First-principles data

According to MACE-MPA-0+D3(BJ) (machine-learned potential), trigonal ThAg2Br6 [P-31m] has a unit cell volume (Z = 1) of 270.8 Å³.